First-principles data

PaCs₂OCl₅ in I4mm, #107 was studied in r²SCAN+rVV10, where its theoretical spin-orbit-corrected direct band-gap energy equals 3.38 eV.
Magnesium substituting for boron adjacent to silicon substituting for boron in BN in F4̄3m, #216 was studied in HSE06, where its transition level ε(0/+1) measured from the VBM equals 0.15 eV and its transition level ε(0/+1) measured down from the CBM equals 5.64 eV.
the Al₂Zn₂Ca(110) surface in P4/nmm, #129 (4.1 Å thick) was studied in HSE06 (remark: doubtful), where its vacuum work function equals 3.5 eV.
AuPdSn in P4/nmm was studied in r²SCAN+SOC, where its mean atomic volume equals 19 Å^3/atom.
AlHg₂NaF₈ in C2/m, #12 was studied in r2SCAN, where its c-axis hole effective mass equals 2.8 m₀ and its hole effective mass along b equals 3.3 m₀.
Within r2SCAN, SrBa₄O₅ in I4/m, #87 is found to have a high-frequency relative permittivity of 3.83, an ε_ion of 47.6, a RI of 1.96, a double refraction of 0.004, a normal-incidence reflectance below the band gap of 0.105 and an electronic polarizability volume of 23.7 Å³ per formula unit.
Within r²SCAN+rVV10, Li3InBr6 in C2/c is found to have a mean Bader charge on lithium atoms of 0.91 e, a mean Bader charge on indium atoms of 1.53 e and a mean Bader charge on bromine atoms of -0.71 e.
Ca2Ir2Zn3Al in Cm was studied in r2SCAN, where its width of the hyperbolic region equals 0.00 eV and its average interband contribution to Im(ε) in the 800–2500 nm range equals 35.